First-principles data

Compound & Space group & System & Theory & Result \\
\hline
BaSc2Se4 & Cmcm & - & r2SCAN+rVV10 & formation energy from the elements -2.10 eV per atom \\
Zn4OTe3 & P-43m & biaxially strained by +1.5% in the (001) plane & HSE & lowest zone-centre optic mode frequency (negative when imaginary) 60.97 cm^-1 \\